DFT results

## Al3CaPd2 (space group P6/mmm)
r2SCAN results
rigidity modulus: 54 GPa
Young's modulus: 137 GPa

## AgAl2Ca8 (space group Immm)
r2SCAN results
energy above the convex hull: 88 meV/atom
E_coh per atom: 2.53 eV/atom
theoretical density: 2.29 g cm⁻³

## O8RbS2Tl (space group R32)
r2SCAN results
theoretical density: 4.46 g cm⁻³

## BiF6Fe (space group R-3)
r²SCAN+U results
remark: without LO-TO splitting
highest Γ-point phonon frequency: 565 cm^-1

## SrNbO3 (space group P4/mbm)
r2SCAN results
intraband plasma frequency: 4.67 eV
rms Fermi velocity ⟨v_F²⟩^(1/2): 6.50 ×10⁵ m/s
product of resistivity and mean free path: 14.9 ×10⁻¹⁶ Ω m²
minimum unscreened plasma frequency: 4.57 eV
maximum plasma frequency: 4.87 eV
resistivity scaling figure of merit ρλ for the best axis: 13.9 ×10⁻¹⁶ Ω m²

## Hg3S2Se (space group Cmc21)
Stillinger-Weber (force field) results
remark: without LO-TO splitting
highest Γ-point phonon frequency: 347 cm^-1

## hexagonal Ni3Sn, -0.8% biaxial strain in the (0001) plane
PET-OMAD-S (machine-learned potential) results
softest optical mode frequency at q = 0 (negative if unstable): 103.8 cm^-1

## orthorhombic Ge2ON2(110)/orthorhombic Ta3N5(110)
r²SCAN+rVV10 results
work of separation: 1.80 J/m²
shortest nearest-neighbour distance across the interface: 1.82 Å
interface dipole potential step ΔV: 0.60 eV

## F3SV (space group P21/c)
r²SCAN+U results
electric field gradient Vzz at V: -6.33 ×10²¹ V/m²
ηQ(V): 0.87
magnitude of e²qQ/h at the V site: 7.96 MHz
highest nuclear quadrupole resonance frequency of vanadium: 1.57 MHz
electric field gradient Vzz at S: -25.4 ×10²¹ V/m²
ηQ(S): 0.30

## Rb2VTe3 (space group P-1)
r²SCAN+rVV10 results
average Bader charge of Rb: 0.80 e
average Bader charge of V: 1.17 e
average Bader charge of Te: -0.92 e

## La3S8Y4 (space group C2/m)
r2SCAN results
calculated band-gap energy: 0.00 eV

## CdZnAs4 (space group Pc), carriers: holes, per-atom: 0.05
r2SCAN results
r2SCAN Tc for p-type doping of 0.05 holes per atom: 6.6 K
superconducting critical temperature Tc at a hole doping of 0.05 per atom (anisotropic theory, r2SCAN): 7.3 K
λ (r2SCAN, 0.05 holes/atom): 0.84
r2SCAN logarithmically averaged phonon energy ħω_log at a doping of 0.05 holes per atom: 11.7 meV

## Mo2FeB2 (space group P4/mbm)
r²SCAN with spin-orbit coupling, self-consistent results
magnetic anisotropy energy density K calculated self-consistently with r²SCAN: 0.50 MJ/m³
self-consistent r2SCAN magnetic anisotropy energy per magnetic atom: 0.165 meV

## Nb3S4 (space group P63/m), (11-20) slab, S-terminated, with Nb beneath and, on the other side, S-terminated, with Nb and NbS beneath
r2SCAN results
avg. surface energy γs: 0.92 J/m²
azimuthally averaged mean surface stress (tensile > 0): 0.7 N/m

## R-phase BiFeO3
vdW-DF3-opt2 results
spin moment at the Fe site: 3.42 μ_B
measured: ordered moment 3.75 μB (R3c, for Fe)

## Co3GeMn2 (space group Cmmm)
r2SCAN results
m(Ge): -0.06 μ_B